DFT results

- KAu₃Sn₃ intermetallic [Pmmn]: r2SCAN unit cell volume (Z = 2) 340.6 Å³
- palladium zirconium fluoride (PdZrF₆) [Fm3̄m]: HSE06 unit cell volume 582.7 Å³, number of atoms in the cell 32
- calcium bismuth fluoride (Ca₂BiF₇) [Fmm2]: HSE06 unit cell volume (Z = 4) 548.8 Å³
- CuInGeS4 [I-4]: r2SCAN unit cell volume (14 atoms) 313.5 Å³
- Ag₂CdGeSeTe₃ [Cm]: B3PW91 unit cell volume 497.3 Å³, number of atoms in the cell 16
- AgCuC2 [C2/m]: PBEsol unit cell volume 90.71 Å³, number of formula units Z 2, volume per atom 11.34 Å³
- diiridium phosphide (Ir₂P) [Fm3̄m]: SevenNet-0 (machine-learned potential) unit cell volume 175.2 Å³, number of atoms in the cell 12, volume per atom 14.60 Å³
- Ru₃Pd₄ intermetallic [C2/m]: r2SCAN unit cell volume 199.8 Å³, number of formula units Z 2, volume per atom 14.27 Å³